First-principles data

Calculations on tetragonal Fe4Ni5Pt4 [I4/m, tetragonal] with HSE06 yield a calculated band gap of 0.00 eV.
Calculations on Mg6Sn2Ge [P-3m1] with r2SCAN yield a bulk over shear modulus of 1.24, a longitudinal sound speed of 5.41 km/s, a transverse sound speed of 3.37 km/s, a mean sound speed of 3.72 km/s, a Debye temperature of 382 K and a minimum lattice thermal conductivity of 0.81 W/(m K).
Calculations on a (100)-oriented surface of orthorhombic BaCdS2 [Pnma, orthorhombic] with r2SCAN yield a surface energy of 0.61 J/m2.
With r2SCAN, we obtain for Sb substituting for S in HfS2 [I41/amd] (1 in 16) (remark: doubtful: it includes the strain energy of another functional's geometry) a substitution energy of 3.66 eV.
With r2SCAN, we obtain for NiB [Cmcm] a resistivity rise at 300 K of 0.44 % per K, a resistivity at 77 K of 0.84 μΩ cm, a resistivity of 8nm wire along best of three axes at 300 K of 21 μΩ cm, a current weighted mean free path at 300 K of 12 nm, a Drude lifetime at 300 K of 19 fs and an electronic thermal conductivity by Wiedemann Franz at 300 K of 75 W/(m K).
With r2SCAN, we obtain for Ba2FeBiO6 [Fm-3m] (remark: not the ground state) a calculated band gap of 0.00 eV.
With r2SCAN, we obtain for RhIrCuSi [F-43m] (remark: metallic, and in good metals electrons carry most of the heat) an electronic thermal conductivity by Wiedemann Franz at 300 K (PBEsol) of 130 W/(m K), a bulk over shear modulus of 2.86, a longitudinal sound speed of 5.55 km/s, a transverse sound speed of 2.71 km/s, a mean sound speed of 3.05 km/s, a Debye temperature of 390 K and a minimum lattice thermal conductivity of 1.1 W/(m K).
With r2SCAN, we obtain for tetragonal Ti4NiRh [P4/mmm, tetragonal] a states at the Fermi level of 0.60 per eV per atom.
With HSE06, we obtain for trigonal TmCu3I3Br3 [P-31m, trigonal] (remark: 4f levels left out) a calculated band gap of 2.83 eV.
Calculations on tetragonal TiMnAlGa [I4/mmm, tetragonal] with optB88-vdW (remark: doubtful: it includes the strain energy of another functional's geometry) yield a formation energy of -0.29 eV/atom.
Calculations on orthorhombic ordered Cs0.75Na0.25Sn [Cmcm, orthorhombic] with r2SCAN yield a nearest neighbours (Sn–Sn) of 2.91 Å, a nearest neighbours (Na–Sn) of 3.20 Å and a nearest neighbours (Cs–Sn) of 3.85 Å.
With r2SCAN, we obtain for orthorhombic ordered Cd0.5Hg0.25Zn0.25Se0.5S0.5 [Pmm2, orthorhombic] an electron effective mass of 0.10 m_e.